Computed values

Si: silicon with 2 Pd and 1 H added, in charge state −1, structure b8afb2 was studied in r²SCAN, where its energy relative to the starting structure equals -0.71 eV.